Calculated properties

compound, symmetry, functional, remark, Seebeck coefficient along the maximum-conductivity direction at zero doping and T = 600 K [μV/K], Seebeck coefficient along the maximum-conductivity direction at zero doping and T = 900 K [μV/K], intrinsic S at T = 600 K along the principal axis with the second-largest σ [μV/K], intrinsic S at T = 900 K along the principal axis with the second-largest σ [μV/K], intrinsic Seebeck coefficient along the least conductive principal axis at 600 K [μV/K], intrinsic Seebeck coefficient along the least conductive principal axis at 900 K [μV/K]
Si2Te3S, Cm, r2SCAN+SOC, "The undoped crystal's own electrons and holes change the coefficient by 10 μV/K or more up to 10¹⁹ per cm³ at 900 K, and the second set's often at heavier doping and lower temperature too. Those values hang on the gap, and on giving electrons and holes the same relaxation time. r2SCAN usually makes a gap too narrow. HSE06 gives these bands a gap of 1.38 eV", -489, -378, -515, -368, -129, -116